First-principles data

## barium gallium bismuth arsenide Ba₂GaBiAs (No. 11)
r2SCAN+rVV10 results
colour CIELAB (L*): 63
colour CIELAB (a*): 1
colour CIELAB (b*): -6
colour CIELAB (C*): 7

## calcium iridium cobalt silicide CaIrCoSi₂ (No. 119), neutral Ca-on-Ir antisite defect, 25 atoms/cell
TM results
density of states within about 0.4 eV of the Fermi level: 0.527 states/eV per atom

## potassium sodium manganese oxide KNaMnO₂ (No. 12)
r2SCAN+U results
energy of formation: -1.7 eV per atom

## hafnium tin sulfide HfSnS₃ (No. 62), Hf self-interstitial
r2SCAN+rVV10 with HSE06 band edges results
remark: further charges may be stable
transition level above valence band (+4/+3): 0.82 eV
transition level below conduction band (+4/+3): 0.84 eV
transition level above valence band (+3/+2): 1.08 eV
transition level below conduction band (+3/+2): 0.59 eV
transition level above valence band (+2/+1): 1.37 eV
transition level below conduction band (+2/+1): 0.30 eV

## magnesium cadmium telluride MgCd₂Te₃ (No. 9)
HSE06 results
calculated band gap: 2.1 eV

## ordered Mg₂.₅Zn₀.₅Cu₂ (No. 123)
r2SCAN results
states at the Fermi level per eV per atom of its element (Cu 3d): 0.053
states at the Fermi level per eV per atom of its element (Zn 3d): 0.004

## La2PdSi3 (Fmmm)
TM results
density of states within about 0.4 eV of the Fermi level: 0.463 states/eV per atom

## Zn(AsF₆)₂ (No. 2)
r2SCAN+rVV10 and r2SCAN results
electron Frohlich coupling: 3.58
electron polaron binding: 193 meV
electron polaron mass: 1.7 m_e
mean longitudinal polar phonon: 51 meV

## W2Te3Se (Pm), at 600 K
r2SCAN+rVV10 results
remark: metallic, and in good metals electrons carry most of the heat; the lattice part leaves out scattering by electrons, so may be too high
lattice thermal conductivity (a): 6.8 W/(m K)
lattice thermal conductivity (b): 4.6 W/(m K)
lattice thermal conductivity (c): 0.44 W/(m K)

## Mn(N₂H₅)₂(SO₄)₂ (No. 2)
r2SCAN+U+rVV10 results
remark: without LO-TO splitting
top optical phonon: 3447 cm⁻¹

## NbV₂Sn intermetallic (No. 123), 119Sn Mössbauer effect
r2SCAN results
isomer shift against CaSnO3 or SnO2 (Sn): 1.42 mm/s
quadrupole splitting (Sn): -0.60 mm/s
field gradient Vzz (Sn): 7.22 ×10²¹ V/m²
field gradient's asymmetry (Sn): 0.00

## VCrGaN (Pnma), (101) surface
r2SCAN results
surface energy: 1.6 J/m²